| Compound | Symmetry | System | Method | Remark | Calculated band gap [eV] |
|---|---|---|---|---|---|
| BaCaSiO4 | P21/m | - | HSE | - | 6.24 |
| Ag$_{2}$Pd$_{2}$Al$_{3}$ | Imm2, no. 44 | - | HISS | doubtful: it relaxed to a cell whose proportions differ from the given one's by over 8% | 0.00 |
| K28H26O | Cm | - | GW (G₀W₀@r²SCAN) | - | 3.52 |
| Ni3AuBi8 | R-3 | (0001) surface, 11.2 Å film | HISS | - | 0.00 |
| C$_{6}$H$_{11}$N$_{2}$O$_{4}$P | C222$_{1}$, no. 20 | - | r²SCAN+rVV10 | - | 5.05 |
| Ti$_{2}$WRh | - | (110)-cut slab, ~9 Å thick, outermost Ti replaced by Hf | HSE | - | 0.00 |
| Fe$_{6}$CoPt$_{2}$Ni (110) surface | P4mm, no. 99 | 3.8 Å thick | r²SCAN | - | 0.00 |
| FeCo2PdN | P4/mmm | +2.25% shear strain between [110] and [001] | HSE | - | 0.00 |
| Ti$_{4}$AlPbC$_{2}$ | P$\bar{6}$m2, no. 187 | - | LAK | - | 0.00 |
| Hf$_{2}$NiGe | P2$_{1}$/m, no. 11 | - | r²SCAN | - | 0.00 |
| Cs$_{2}$LiScBi$_{2}$ | Ibam, no. 72 | - | r²SCAN+rVV10 | - | 1.12 |
| Sr$_{2}$CaMoN$_{4}$ | Pmn2$_{1}$, no. 31 | - | HSE | - | 3.12 |